Calculated properties

- LuSe2Tl (space group R-3m): r²SCAN total magnetic moment per atom 0.00 Bohr magnetons per atom
- Rb2MoO4 (space group C2/m): r²SCAN+rVV10 total magnetic moment per atom 0.00 Bohr magnetons per atom
- B2 RuSc (space group Pm-3m): PBE total magnetic moment per atom 0.00 Bohr magnetons per atom
- GaGeLi (space group P63mc): r²SCAN total magnetic moment per atom 0.00 Bohr magnetons per atom
- B2K2MnO6 (space group R-3m): r²SCAN total magnetic moment per atom 0.00 Bohr magnetons per atom
- Be2Cu5Mn (space group I4/mmm): r²SCAN (remark: the magnetic order is undecided) total magnetic moment per atom 0.53 Bohr magnetons per atom
- ordered Na0.25Li0.75H (space group Cmmm): r²SCANh total magnetic moment per atom 0.00 Bohr magnetons per atom
- GaMnTi (space group Imma): r²SCAN total magnetic moment per atom 0.55 Bohr magnetons per atom
- BiNb2S4 (space group P-3m1): r²SCAN+rVV10 total magnetic moment per atom 0.00 Bohr magnetons per atom
- C3Sc2U (space group Immm): r²SCAN total magnetic moment per atom 0.00 Bohr magnetons per atom
- Bi4CdTe7 (space group P-3m1): r²SCAN+rVV10 total magnetic moment per atom 0.00 Bohr magnetons per atom
- O3SbSc (space group Pnma): r²SCAN total magnetic moment per atom 0.00 Bohr magnetons per atom
- AlO4Ta (space group Cmmm): r²SCAN total magnetic moment per atom 0.00 Bohr magnetons per atom
- FeRuSb4 (space group P2/m): r²SCAN total magnetic moment per atom 0.00 Bohr magnetons per atom
- Se4SiSr2 (space group P21/m): HSEsol total magnetic moment per atom 0.00 Bohr magnetons per atom
- C3FeTh2Y2 (space group Immm): r²SCAN total magnetic moment per atom 0.00 Bohr magnetons per atom
- Cd3Cl16HgLi8 (space group P2/m): r²SCAN+rVV10 total magnetic moment per atom 0.00 Bohr magnetons per atom
- AlLa2NO3 (space group I4mm): r²SCAN total magnetic moment per atom 0.00 Bohr magnetons per atom
- AuCl3Cs (space group P-1): r²SCAN+rVV10 total magnetic moment per atom 0.00 Bohr magnetons per atom
- Ca4O6Pd (space group R-3c): r²SCAN total magnetic moment per atom 0.00 Bohr magnetons per atom
- Mo2O4F (space group C2/c): r²SCAN+U total magnetic moment per atom 0.00 Bohr magnetons per atom
- AlB4Ti (space group Immm): r²SCAN total magnetic moment per atom 0.00 Bohr magnetons per atom
- AsCsO3 (space group Pbcm): r²SCAN total magnetic moment per atom 0.00 Bohr magnetons per atom
- LiNi2FeO4 (space group I4/mmm): r²SCAN+U total magnetic moment per atom 0.00 Bohr magnetons per atom
- BrF2GeK (space group P21/m): r²SCAN+rVV10 total magnetic moment per atom 0.00 Bohr magnetons per atom
- LaO6Rh2 (space group P-31m): r²SCAN total magnetic moment per atom 0.00 Bohr magnetons per atom
- BF6Na3 (space group I-4): r²SCAN+rVV10 total magnetic moment per atom 0.00 Bohr magnetons per atom
- La5Te4Br2 (space group R-3m): vdW-DF3-opt2 total magnetic moment per atom 0.00 Bohr magnetons per atom
- FLiO5V2 (space group Cm): r²SCAN+U total magnetic moment per atom 0.00 Bohr magnetons per atom
- CaLiSb (space group F-43m): r²SCAN total magnetic moment per atom 0.00 Bohr magnetons per atom
- BeP2RuTi2 (space group P-4m2): r²SCAN+rVV10 total magnetic moment per atom 0.00 Bohr magnetons per atom
- Mn3ReO6 (space group P1): r²SCAN+U total magnetic moment per atom 0.00 Bohr magnetons per atom